Formula, Symmetry, Theory, Unit cell volume [Å³], Number of formula units Z
MgAgSn, P63/mmc, rev-vdW-DF2, 133.1, 2